Calculated properties

- Rh2Sc3Zn (P4/mmm): HSE06 conventional cell volume (Z = 1) 103.6 Å³
- Kr (Fm-3m): HSE06+D3 conventional cell volume 218.2 Å³, number of atoms in the cell 4, volume per atom 54.56 Å³